At the r2SCAN meta-GGA level, CuMgO2 in I41/amd (at 300 K) shows a κ<sub>L</sub> of 18 W/mK, a lattice thermal conductivity κ<sub>pure</sub> of isotopically pure material of 18 W/mK, a lattice thermal conductivity including grain-boundary scattering (100 nm grains) of 10 W/mK, a lattice contribution to the thermal diffusivity of 5.3 mm²/s, a volumetric specific heat at constant volume of 3.33 MJ/(m³ K) and a heat-capacity-weighted anharmonic linewidth (% of frequency) of 1.2.